Calculated properties

* Mg3RuZn8 (P3m1, No. 156), copper substitutional on magnesium (Cu_Mg) (next to 1 Mg, 3 Ru and 12 Zn), 1/9 substitution: r2SCAN+SOC density of states within about 0.4 eV of the Fermi level 0.225 states/eV per atom
* chromium oxybromide (Pmmn, No. 59): r2SCAN+U+rVV10 and HSE06 highest polar longitudinal frequency 679 cm-1
* BiSc2MoO8 (Cmmm): r²SCAN electrons per atom (filled shells, Mo 4d) 3.3, band centre from the Fermi level (filled shells, Mo 4d) -5.17 eV, electrons per atom (filled shells, O 2p) 4.9, band centre from the Fermi level (filled shells, O 2p) -3.30 eV
* Ti5CN4 (I4/mmm), (110) surface, 8.4 Å film: HSE12s theoretical band gap 0.00 eV
* Ag3SnY4 (I4/mmm, No. 139): r²SCAN electrons per atom (filled shells, Sn 5p) 3.3, band centre from the Fermi level (filled shells, Sn 5p) -2.38 eV
* ordered Cd0.5Hg0.5Te (Pm, No. 6): r²SCAN theoretical gap between filled and empty levels 0.189 eV
* FrRb2TaTe4 (100) (I-42m, No. 121), thickness t = 8.7 Å: PBEsol surface ionization energy 4.84 eV
* Mn2O12P3 (R-3, No. 148): r2SCAN+U volume 11.9 Å³ per atom
* SrTl2 (P63/mmc, No. 194): r²SCAN formation energy -0.45 eV per atom
* Ga4Sc3Zn4 (Immm, No. 71): r²SCAN plasma frequency 4.47 eV, rms Fermi velocity 5.37 ×10⁵ m/s, resistivity times mean free path 14.8 ×10⁻¹⁶ Ω m², lowest plasma frequency 3.77 eV, highest plasma frequency 5.46 eV, resistivity times mean free path along best axis 10.0 ×10⁻¹⁶ Ω m²
* Ag5Al (P4/mmm, No. 123), at 1.5 gigapascals: PET-MAD-S 1.6 (machine-learned potential) lowest optical phonon at the zone centre (negative if imaginary) 62.33 cm⁻¹
* AgLa2N (Cmcm, No. 63): r²SCAN mean Bader basin volume (La) 23.5 Å³, mean Bader basin volume (Ag) 28.6 Å³, mean Bader basin volume (N) 15.6 Å³
* Fe3Ir4W (C2/m, No. 12): r²SCAN magnetic moment 0.39 μB per atom
* NaCaMgInBr6 (R3): r2SCAN+SOC theoretical smallest direct gap 3.497 eV
* AlCu2Y3 (P4/mmm, No. 123): r²SCAN volume 21.7 Å³ per atom
* Ir3MnY2 (R-3m, No. 166): r²SCAN colour CIELAB (L*) 79, colour CIELAB (a*) -1, colour CIELAB (b*) 1, colour CIELAB (C*) 1
* Ho5Tl4 (P63/mcm), (30-34) surface: PBEsol work function 3.58 eV
* MoN2Zn (P63mc, No. 186), native nitrogen interstitial (N_i): r²SCAN binding energy of one added N atom -2.44 eV, volume that one added N atom takes up 9.9 Å³, change of the cell's net moment with one N atom added 0.00 μB
* BaTi2F11 (Ima2): r²SCAN formation energy -3.48 eV per atom
* CoScSi (Pnma, No. 62): r²SCAN magnetic moment 0.00 μB per atom
* EuPdTl2 (001) (Cmcm, No. 63), Tl-terminated, with EuPd beneath: r²SCAN outer atoms move out from slab middle (Tl) 0.00 Å
* ZrRhCu2 (I4/mmm): r²SCAN permittivity at 633 nm (ε1) 20, permittivity at 633 nm (ε2) 19
* Bi13La3O48Ti12 (P1, No. 1): r²SCAN energy above hull 0.0 meV/atom, cohesive energy 5.64 eV/atom, density 7.61 g/cm³, formation energy with spin-orbit coupling -2.474 eV/atom
* sulvanite-type copper vanadium selenide, copper-on-vanadium antisite defect (Cu_V), growth conditions giving the lowest defect formation energy: r2SCAN with HSE06 band edges formation energy with Fermi level at valence band top (charge -3) 5.07 eV, formation energy with Fermi level at valence band top (charge -4) 7.26 eV